Formula & Symmetry & Theory & Remark & Result \\
\hline
Ti8Nb2Rh & C2/m & r2SCAN & - & total spin moment 0.00 μB/formula unit \\
MnCo2 & Fd-3m & WC & - & magnetic moment per formula unit 6.56 μB \\
TaTi2VO8 & Pmmm & r2SCAN & another spin order may be lower & magnetic moment 1.86 μB/formula unit \\
A15 Zr3Sn & - & r2SCAN & - & total spin moment 1.0 μB/formula unit \\
Hf2FeRh & P4/mmm & r2SCAN & other calculations of this phase find no net moment & total spin moment per formula unit 0.82 μB \\
Nd2TiVO6 & C2/c & r2SCAN & 4f moments left out & total magnetic moment 0.00 μB per formula unit \\
SrLa5Ga5HfO18 & P3 & r2SCAN & - & magnetic moment per formula unit 0.00 μB \\
Ag2NiGeO4 & P2/m & r²SCAN+U & - & total spin moment 0.00 μB per formula unit \\
GdMgScO4 & Pnma & r2SCAN & the magnetic order is undecided & magnetic moment 0.00 μB per formula unit \\
Sr2Pd7ZnP3 & I-4m2 & r2SCAN & - & total magnetization per formula unit 0.00 Bohr magnetons \\
PrSF & P4/nmm & HSE06 & other calculations of this phase find no net moment & magnetic moment per formula unit 2.00 μB \\
MnBe6C2N2 & R-3m & r2SCAN & - & total magnetic moment 0.00 μB/formula unit \\
RhZn3As3 & P2_1 & r²SCAN+rVV10 & - & total magnetic moment 0.00 μB/formula unit \\
Si3SbAs3 & C2/m & r²SCAN+D4 & - & total spin moment per formula unit 0.00 μB \\
LaZrAs & I4/mmm & r²SCAN+rVV10 & the magnetic order is undecided & magnetic moment per formula unit 0.00 μB \\
NiOsF6 & R-3 & r²SCAN+U & - & total spin moment per formula unit 0.00 μB \\
KMg2SbTe & Pnma & HSE06+D3 & - & total magnetic moment 0.00 μB per formula unit \\
TaFeRuIr & Pmmm & r2SCAN & - & net magnetic moment 0.00 μB per formula unit \\
MgAl3As3Te & Pmc2_1 & r2SCAN & - & net magnetic moment 0.00 μB per formula unit \\
AgTl2CoF6 & C2/m & PBE+U & another spin order may be lower & total spin moment 2.0 μB/formula unit \\
KS9 & C2 & PBEsol & - & total magnetization per formula unit 0.00 Bohr magnetons \\
YCu2O4 & I4_1/a & PBEsol & other calculations of this phase find no net moment & magnetic moment per formula unit 0.85 μB \\
CsAlAs2O7 & P2_1/c & r²SCAN+rVV10 & - & net magnetic moment 0.00 μB per formula unit \\
SrZn2As2 & P-3m1 & r2SCAN & - & net magnetic moment 0.00 μB/formula unit \\
TaFeB4 & P6/mmm & r2SCAN & - & net magnetic moment 0.00 μB/formula unit \\
Cs3Y3HgCd2Se9 & Cmcm & r²SCAN+rVV10 & - & net magnetic moment 0.00 μB/formula unit \\
MnB (manganese monoboride) & I4_1/amd & PBEsol & - & net moment per formula unit 1.46 μB \\
CrS (chromous sulfide) & P6_3/mmc & MS-PBEl & not the ground state & net magnetic moment 3.95 μB/formula unit \\
Ti2V2SiC3 & P6_3/mmc & r2SCAN & - & magnetic moment 0.00 μB/formula unit \\
HgBe2Te3 & Pmn2_1 & r²SCAN+rVV10 & - & total spin moment 0.00 μB/formula unit \\
AgAuTeS3 & P2_1/m & r2SCAN & - & net moment 0.00 μB/formula unit \\
LiAsTe2 & R-3m & r2SCAN & - & magnetic moment per formula unit 0.00 μB \\